HfTaNb2N4 (P3m1) by PET-MAD-S 1.6 (machine-learned potential) → unit cell volume 86.78 Å³, number of atoms in the cell 8
Zr3Ti3Ge2P (P-62m) by r2SCAN → conventional cell volume (Z = 1) 157.7 Å³
CaAu2GaAl (P4/nmm) by r2SCAN → unit cell volume 202.1 Å³, number of atoms in the cell 10
VI2Br (C2/m) by r2SCAN+rVV10 → unit cell volume (Z = 4) 527.8 Å³
Ca2NdFe3O7 (Pmm2) by PBE+U → volume of the unit cell 351.5 Å³, number of atoms in the cell 26, volume per atom 13.52 Å³
Fe2Pd (Fd-3m) by r2SCAN → unit cell volume (Z = 8) 313.2 Å³, volume per atom 13.05 Å³
cubic rubidium hexaiodotellurate by vdW-DF2 → unit cell volume (Z = 4) 1736 Å³
Nb2CSe2 (C2/m) by rVV10 → cell volume V 179.3 Å³, number of formula units Z 2
Er5Rh2B8 (P-3m1) by r2SCAN → cell volume 195.3 Å³, number of atoms in the cell 15
CdAlPS (R3m) by r2SCAN → unit cell volume (hexagonal axes) 269.8 Å³, number of formula units Z 3
WTiZrSnS8 (P-1) by HSE06 → cell volume 266.2 Å³, number of formula units Z 1
cesium arsenide (Fm-3m) by r2SCAN → unit-cell volume 695.9 Å³, number of formula units Z 4